Computed values

crystal  space group  functional  average energy of the polar longitudinal-optic modes [meV]
strontium cadmium arsenide (Sr2CdAs2)  Cmc21  r2SCAN+rVV10 and r2SCAN  23
intermetallic Hf2Pt2AlBi  I-42d  r²SCAN  22
AgCu2PS4  I-42m  r²SCAN  34
As2S5  C2/c  r2SCAN+rVV10 and r2SCAN  30